DFT results

[r2SCAN meta-GGA] CaLaN4 (C2): surface energy γ of the lowest-energy face in its most stable termination at the nitrogen-rich limit = 0.38 J m-2, work function of the most stable termination of the lowest-energy surface in the N-rich limit = 3.32 eV